Calculated properties

With r2SCAN+rVV10, we obtain for 4H-stannic sulfide (300 K) a median heat-carrier speed in the least thermally conductive direction of 1.5 km/s and a median lifetime of the phonons responsible for heat conduction along the hardest heat-flow direction of 57 ps.
Calculations on Nd₄O₄Se₃ (space group Amm2, #38) (300 K) with r2SCAN meta-GGA yield a median heat-carrier speed in the most thermally conductive direction of 1.6 km/s and a median phonon scattering time for heat-carrying modes in the direction of best heat conduction of 8.2 ps.
Calculations on La4O4Se3 (space group Amm2) (at 300 K) with r2SCAN meta-GGA yield a median heat-carrier speed in the most thermally conductive direction of 1.7 km/s and a median phonon scattering time for heat-carrying modes in the direction of best heat conduction of 8.1 ps.
With r2SCAN+rVV10, we obtain for YBiSe₃ (space group R3m, #160) (300 K) a median heat-carrier speed in the most thermally conductive direction of 1.3 km/s and a median phonon scattering time for heat-carrying modes in the direction of best heat conduction of 16 ps.
Calculations on ScGaS₃ (space group Pnma, #62) (300 K) with r2SCAN meta-GGA yield a median heat-carrier speed in the least thermally conductive direction of 2.0 km/s and a median lifetime of the phonons responsible for heat conduction along the hardest heat-flow direction of 67 ps.
Calculations on molybdenum(III) iodide (space group P6₃/mcm, #193) (600 K) with r2SCAN+U+rVV10 yield a median heat-carrier speed in the least thermally conductive direction of 0.81 km/s and a median lifetime of the phonons responsible for heat conduction along the hardest heat-flow direction of 6.7 ps.
With r2SCAN meta-GGA, we obtain for SbO(AsO₄) (space group P2₁2₁2₁, #19) (300 K) a median heat-carrier speed in the least thermally conductive direction of 2.2 km/s and a median lifetime of the phonons responsible for heat conduction along the hardest heat-flow direction of 18 ps.
Calculations on EuAl₂Se₄ (space group Cccm, #66) (600 K) with r2SCAN+rVV10 yield a median heat-carrier speed in the least thermally conductive direction of 1.5 km/s and a median lifetime of the phonons responsible for heat conduction along the hardest heat-flow direction of 6.0 ps.